DFT (LDA) gives Zr3SnN (Cmcm) a conventional cell volume (Z = 4) of 349.9 Å³ and a volume per atom of 17.49 Å³.

PET-MAD-S 1.6 (machine-learned potential) gives BeZnSe2 (P3m1) a cell volume V of 79.84 Å³ and a number of formula units Z of 1.

DFT-PBEsol gives C4 Nb1 Ti7 (R3m, #160) a cell volume V (hexagonal axes) of 472.3 Å³, a number of formula units Z of 3 and a volume per atom of 13.12 Å³.

r²SCAN+D3(BJ) gives Mo2 S5 Se3 W2 (Cm, #8) a unit cell volume of 453.1 Å³ and a number of formula units Z of 2.